We ran r2SCAN+rVV10 on C6H10CdCl4N2 (P2_1/c, monoclinic) and found that its bulk modulus is 25 GPa.
When Y2VO4(PO4) (I-4m2) is calculated with r²SCAN, the bulk modulus is 142 GPa.
When NbRuCoGa (F-43m, cubic) (cell parameters taken from NbRuCoAl) is calculated with PBEsol, the bulk modulus is 230 GPa.
We ran PBEsol on MgZrZn (P4/nmm) and found that its bulk modulus is 70 GPa.
When BaCaAu2Ge2 (P-3m1, trigonal) is calculated with r²SCAN, the bulk modulus is 62 GPa.
When Mg4Pd3In (P4/mmm, tetragonal) is calculated with PET-OMAD-S (machine-learned potential) (remark: doubtful: it relaxed to a cell whose proportions differ from the given one's by over 8%), the bulk modulus is 82 GPa.
We ran r²SCAN on Sr2FeH6 (Fm-3m, cubic) and found that its bulk modulus is 55 GPa.
We ran PBEsol on Ti3Si (Fm-3m) and found that its bulk modulus is 141 GPa.